Within r²SCAN+rVV10, tetragonal intermetallic CaMgBi in I4/mmm is found to have a volume of the conventional unit cell of 334.2 Å³, a number of atoms in the cell of 12 and a volume per atom of 27.85 Å³.